Simulation summary

r²SCAN+rVV10 run on PbYCuS3 in Pnma finished: volume of the unit cell = 514.1 Å³, number of formula units Z = 4
DFT (PBE) run on In in Im-3m finished: volume of the conventional unit cell = 55.79 Å³, number of atoms in the cell = 2, volume per atom = 27.90 Å³
r2SCAN meta-GGA run on HfZr2Pd3Pt6 in P4/mmm finished: volume of the conventional unit cell = 193.7 Å³, number of atoms in the cell = 12
HSE06 hybrid DFT run on Ti2NiAu in P4mm finished: conventional cell volume (Z = 1) = 60.11 Å³